Computed values

When stannite Cu2FeSnTe4 is calculated with r2SCAN meta-GGA, the cell volume is 455.4 Å³, the number of formula units Z is 2 and the volume per atom is 28.46 Å³.
We ran rev-vdW-DF2 on InGaS2 [No. 160] and found that its cell volume (hexagonal axes) is 289.1 Å³, its number of formula units Z is 3 and its volume per atom is 24.09 Å³.
When BaNi3P3 [No. 223] is calculated with r2SCAN meta-GGA, the cell volume (14 atoms) is 242.8 Å³.
When ZnIn2GeO6 [P-6m2] is calculated with r2SCAN meta-GGA, the cell volume is 119.9 Å³ and the number of formula units Z is 1.
We ran r2SCAN meta-GGA on LaAu4Zn6 [No. 187] and found that its cell volume (11 atoms) is 197.8 Å³ and its volume per atom is 17.98 Å³.
We ran MACE-MPA-0 (machine-learned potential) on HfTa2O6 [No. 164] (remark: doubtful: it relaxed to a cell whose proportions differ from the given one's by over 8%) and found that its cell volume is 95.24 Å³ and its number of atoms in the cell is 9.
When rock-salt lanthanum arsenide is calculated with DFT-LDA, the cell volume is 224.3 Å³, the number of atoms in the cell is 8 and the volume per atom is 28.04 Å³.
We ran DFT (PBE) on CaYbTe2 [No. 62] and found that its cell volume (16 atoms) is 517.3 Å³.
When Ag3InGeO5 [P-1] is calculated with r2SCAN meta-GGA, the cell volume (Z = 2) is 272.0 Å³.
When SiGe [P63/mmc] is calculated with SCAN, the cell volume is 70.94 Å³ and the number of atoms in the cell is 4.
We ran PET-MAD-S 1.6 (machine-learned potential) on CdHg3STe3 [No. 160] and found that its cell volume (hexagonal axes) is 790.0 Å³ and its number of formula units Z is 3.
We ran rVV10 on antimony tribromide [No. 162] and found that its cell volume (8 atoms) is 270.1 Å³.
When Zr2Ta2Rh [No. 139] is calculated with r2SCAN+D3(BJ)+SOC, the cell volume (10 atoms) is 183.9 Å³.
We ran DFT (PBEsol) on Sc3GaO6 [P-3m1] and found that its cell volume is 118.1 Å³ and its number of formula units Z is 1.
When ScGa3O6 [No. 8] is calculated with DFT (PBEsol), the cell volume (Z = 2) is 223.4 Å³.
We ran r2SCAN+rVV10 on NaAgTe6 [Cmmm] and found that its cell volume (Z = 2) is 470.2 Å³ and its volume per atom is 29.39 Å³.
We ran r2SCAN meta-GGA on TlPd2TiO5 [No. 51] and found that its cell volume is 229.1 Å³, its number of formula units Z is 2 and its volume per atom is 12.73 Å³.
We ran PET-OMat-S (machine-learned potential) on Cu12Sn3Sb [No. 25] and found that its cell volume is 233.6 Å³ and its number of formula units Z is 1.
We ran optPBE-vdW on MgCdInBi [No. 47] and found that its cell volume (Z = 1) is 107.3 Å³.
We ran N12 on LiAlI4 [I-4] (remark: doubtful: it relaxed to a cell whose proportions differ from the given one's by over 8%) and found that its cell volume (Z = 2) is 558.6 Å³.
When (NH4)2K3Al4TaF22 [P1] is calculated with HSE06 hybrid DFT, the cell volume (Z = 1) is 484.0 Å³.
We ran r2SCAN meta-GGA on In6PSb5 [No. 12] and found that its cell volume (24 atoms) is 648.7 Å³ and its volume per atom is 27.03 Å³.
When CaTiVCoCu [No. 63] is calculated with r2SCAN meta-GGA, the cell volume (Z = 8) is 780.0 Å³.
When YScGe2O7 [No. 5] is calculated with r2SCAN+D3(BJ)-ATM, the cell volume is 286.4 Å³, the number of formula units Z is 2 and the volume per atom is 13.02 Å³.